At the r2SCAN+rVV10 level, glassy silicon-boron-carbon (21 at.% Si, 35 at.% B and 44 at.% C, ρ = 2.629 g/cm³) (remark: a learned potential made the glass; this method failed its lab check; its conductivities tend to be low) shows a thermal conductivity at room temperature from Allen-Feldman theory of 1.51 W m-1 K-1 and an α(300 K) of 0.680 mm²/s. At the r2SCAN+rVV10 level, glassy Nb0.5Ti0.5O2.25 (remark: a learned potential made the glass; this method failed its lab check; its conductivities tend to be low) shows a thermal conductivity at room temperature from Allen-Feldman theory of 0.962 W m-1 K-1 and an α(300 K) of 0.402 mm²/s. According to r2SCAN+rVV10, glassy LaYOx (La:Y = 61:39) (remark: a learned potential made the glass; this method failed its lab check; its conductivities tend to be low) has a thermal conductivity at room temperature from Allen-Feldman theory of 0.738 W m-1 K-1 and an α(300 K) of 0.349 mm²/s. According to r2SCAN+rVV10, amorphous Sb32Si13Te55 (remark: a learned potential made the glass; this method failed its lab check; its conductivities tend to be low) has a thermal conductivity at room temperature from Allen-Feldman theory of 0.132 W m-1 K-1 and an α(300 K) of 0.118 mm²/s.